Calculated properties

With DFT-r2SCAN, we obtain for NbV$_{2}$W$_{3}$Mo$_{6}$ intermetallic [Cmmm] an ε$_{2}$^inter(0.5 eV) of 64, an ε$_{2}$^inter(0.75 eV) of 42, an ε$_{2}$^inter(1 eV) of 38, an ε$_{2}$^inter(1.25 eV) of 37, an ε$_{2}$^inter(1.5 eV) of 34 and an ε$_{2}$^inter(2 eV) of 26. With r2SCAN-L, we obtain for FePt$_{3}$Ni$_{2}$ intermetallic [P$\bar{1}$] (ordered variant in C2/m) a total magnetic moment per atom of 0.92 Bohr magnetons per atom. With DFT-HSE06, we obtain for Bi$_{3}$SeBr$_{7}$ [P3m1] a calculated direct band gap of 3.08 eV, a calculated band gap including spin-orbit coupling of 2.10 eV and a calculated E$_{g}$^dir (with SOC) of 2.24 eV. Calculations on La$_{2}$Ni$_{4}$BiAs$_{3}$ (lanthanum nickel bismuth arsenide) [P$\bar{4}$m2] with DFT-r2SCAN yield a L* of 74, a CIELAB a* of -4, a CIELAB yellow-blue coordinate b* of 8 and a CIE 1976 a,b chroma of 8. With r2SCAN+U, we obtain for MnV4O12 [C2] (at 300 K) a lattice thermal conductivity along the b axis within a single 100 nm grain of 1.1 W/m-K. With r2SCAN+U, we obtain for PbIn2UBr8 [No. 2] an unsigned on-site spin magnetic moment (U, w/ SOC) of 1.84 μ_B and a net spin moment with SOC of 1.90 μB per formula unit. With PET-MAD-S 1.6 (machine-learned potential), we obtain for CsRb3P2Cl10 [Pmm2] a G$_{VRH}$ of 7.33 GPa, a VRH Young's modulus of 18.57 GPa, a polycrystalline Poisson's ratio ν (Hill average) of 0.266, a polycrystalline P-wave velocity of 2.922 km s⁻¹, a transverse sound velocity v$_{t}$ of the polycrystalline aggregate of 1.650 km s⁻¹ and a Debye temperature Θ$_{D}$ from the average sound velocity of 173.9 K. With r2SCAN+U, we obtain for PdCrO$_{2}$ (palladium chromium oxide) [R$\bar{3}$m] a total magnetic moment per atom of 0.00 Bohr magnetons per atom.